First-principles data

PBEsol run on CoPtCu (space group P4mm) finished: density of states N(E) averaged over approximately E_F ± 0.2 eV = 0.855 states/eV per atom, degree of spin polarisation around E_F = -43.16 %, G_VRH = 81.62 GPa, Young's modulus (Voigt–Reuss–Hill average) = 218.4 GPa, second-order elastic constant C11 = 364.4 GPa, second-order elastic constant C12 = 130.7 GPa
LDA+U run on TiS2 (space group P42/mnm, tetragonal) finished: density of states N(E) averaged over approximately E_F ± 0.2 eV = 0.071 states/eV per atom
SCAN run on TiGe2 (space group I4/mmm), on the lattice of WGe2 finished: density of states N(E) averaged over approximately E_F ± 0.2 eV = 0.818 states/eV per atom, average band velocity magnitude at E_F = 4.669 10⁵ m/s
HSE06 run on Cu6BiSn (space group P-6m2) finished: density of states N(E) averaged over approximately E_F ± 0.2 eV = 0.209 states/eV per atom
HSE06 run on Hf4GaGeB2 (space group P-6m2, hexagonal), lattice fixed to that of Hf4GaGeC2 finished: density of states N(E) averaged over approximately E_F ± 0.2 eV = 0.312 states/eV per atom
r2SCAN run on Y2CuAgSn (space group Amm2, orthorhombic), P = 4 GPa finished: density of states N(E) averaged over approximately E_F ± 0.2 eV = 0.663 states/eV per atom
LDA run on MoPt3 (space group Pmmn, orthorhombic), biaxially strained by +1.6% in the (100) plane finished: density of states N(E) averaged over approximately E_F ± 0.2 eV = 0.747 states/eV per atom, energy difference ΔE with respect to the unstrained lattice = 12.51 meV per atom, average of the two in-plane principal stresses (tension taken as positive) = 8.111 GPa
optB88-vdW run on orthorhombic Cu3Ge, [100] axis strained uniaxially by -1% finished: density of states N(E) averaged over approximately E_F ± 0.2 eV = 0.269 states/eV per atom
PBEsol run on MgPdCuGa (space group F-43m) finished: density of states N(E) averaged over approximately E_F ± 0.2 eV = 0.298 states/eV per atom, average band velocity magnitude at E_F = 10.90 10⁵ m/s, G_VRH = 34.52 GPa, Young's modulus (Voigt–Reuss–Hill average) = 94.55 GPa, second-order elastic constant C11 = 136.6 GPa, second-order elastic constant C12 = 112.7 GPa
TPSS run on ScZn2Ga (space group P4/mmm) finished: density of states N(E) averaged over approximately E_F ± 0.2 eV = 0.565 states/eV per atom, average band velocity magnitude at E_F = 5.845 10⁵ m/s
PBEsol run on ScZn2 (space group P-3m1) finished: density of states N(E) averaged over approximately E_F ± 0.2 eV = 0.571 states/eV per atom, Drude ħω_p (rms average over x, y and z) = 4.423 eV, basal-plane Drude plasma energy ħω_p = 4.089 eV, intraband plasma energy for polarisation parallel to the c axis = 5.025 eV, ρ × λ (directional average) = 12.06 10⁻¹⁶ Ω m², bulk resistivity × MFP, basal plane = 13.59 10⁻¹⁶ Ω m²
v2-sregTM run on TiTe3 (space group P21/m, monoclinic), [100] axis strained uniaxially by -1.5% finished: density of states N(E) averaged over approximately E_F ± 0.2 eV = 0.334 states/eV per atom